First-principles data

formula & space group & theory & result \\
\hline
Zr3GeO8 & P-43m & PBEsol & unit cell volume (12 atoms) 128.2 Å³ \\
MoSi2-type Au2Al & I4/mmm & vdW-DF-cx & unit cell volume (Z = 2) 97.60 Å³ \\
Al7As4Sb3 & R3 & LDA & unit cell volume (hexagonal axes) 1055 Å³; number of atoms in the cell 42 \\
CsSbAsF7 & Cm & r2SCAN & unit cell volume 398.8 Å³; number of formula units Z 2 \\
antiperovskite La3AlN & Pm-3m & r2SCAN & unit cell volume 132.7 Å³; number of atoms in the cell 5 \\
TiNbGe2Si2 & F222 & vdW-DF & unit cell volume 390.4 Å³; number of formula units Z 4 \\
Ba2La4CuPtO10 & Cmmm & r2SCAN+U & unit cell volume (Z = 2) 558.7 Å³ \\
AsP3 & R3 & PBEsol & unit cell volume (hexagonal axes, Z = 3) 233.1 Å³; volume per atom 19.42 Å³ \\
Cs2TlSb & P21/m & PBEsol & unit cell volume (8 atoms) 379.7 Å³ \\
EuY2Ni9Ga6 & P6/mmm & PBE+U & unit cell volume 275.2 Å³; number of formula units Z 1 \\
ScPd4Cu & C2/m & r2SCAN & unit cell volume 180.6 Å³; number of formula units Z 2 \\
h-BN & P63/mmc & r2SCAN+rVV10 & unit cell volume (Z = 2) 35.28 Å³ \\
BaYPt2 & P4/mmm & HSE06 & unit cell volume 98.00 Å³; number of atoms in the cell 4 \\
HfO2 & Pca21 & r2SCAN & unit cell volume 133.6 Å³; number of formula units Z 4 \\
Sr6IrPt & Amm2 & r2SCAN+rVV10 & unit cell volume 585.1 Å³; number of formula units Z 2; volume per atom 36.57 Å³ \\
Al & R-3m & r2SCAN & unit cell volume (hexagonal axes, 36 atoms) 840.3 Å³ \\